Calculated properties

Crystal; Symmetry; Method; Shortest anomalous-dispersion wavelength λ_min of a waveguide [nm]
MgAl2S4; R-3m; MPB, on r2SCAN with the gap of HSE06; 651